Calculations on monoclinic La3Au3BiSb3 (space group C2, monoclinic) with derived from AMSET without the carriers' screening of phonons (r²SCAN's bands fitted to HSE06's, with spin-orbit coupling), and from the phonons' Boltzmann equation (r²SCAN) yield a peak figure of merit with holes at 900 K for the lattice scaled from 300 K of 2.53.

Calculations on trigonal Y3AgCuAuTe6 (space group P3, trigonal) (temperature: 300) with derived from AMSET without the carriers' screening of phonons (r²SCAN's bands fitted to HSE06's, with spin-orbit coupling), and from the phonons' Boltzmann equation (r²SCAN) yield a peak figure of merit with holes at 900 K for the lattice scaled from 300 K of 1.79.